When carbon dioxide phase V is calculated with r²SCAN, the magnetic moment is 0.00 μB per formula unit.
When Mn$_{3}$Sn [I4/mmm] is calculated with GGA-PBE (remark: another spin order may be lower), the magnetic moment is 0.98 μB per formula unit.
We ran r2SCAN+U on Li$_{4}$Ni$_{3}$Fe(PO$_{4}$)$_{4}$ [Pm] and found that its total spin moment is 2.00 μB/formula unit.
We ran r²SCAN on W$_{2}$B$_{7}$ [P321] and found that its net magnetic moment is 0.00 μB per formula unit.